Sr2RhIrZn6 (R-3m, no. 166) / r2SCAN meta-GGA / absorption of a small sphere in water (400 to 700 nm) 19 μm²/μm³ / absorption of a small sphere in water (700 to 1350 nm) 9.9 μm²/μm³
La2Ni4PdAs3 (P-4m2, no. 115) / r2SCAN meta-GGA / absorption of a small sphere in water (400 to 700 nm) 18 μm²/μm³ / absorption of a small sphere in water (700 to 1350 nm) 5.8 μm²/μm³